[r2SCAN+U] FeVP2O10H2 (P-1): enthalpy of formation = -2.06 eV per atom
[r2SCAN with HSE06 band edges] ordered In1.5Ga0.5O3 (R-3), Mg on the Ga site (Mg_{Ga}), Wyckoff position 3a (0, 0, 0): zero-phonon line (ZPL) for electron capture at q = 0 = 2.25 eV, d_FC (electron capture, initial charge state 0) = 0.78 eV, avg. phonon energy (e⁻ capture at q = 0) = 51 meV, lower bound to the Huang-Rhys S factor for electron capture at a centre in charge state 0 = 15.3, classical barrier for nonradiative electron capture in the 0 charge state = 0.69 eV, emission peak energy for radiative electron capture in charge state 0 = 1.47 eV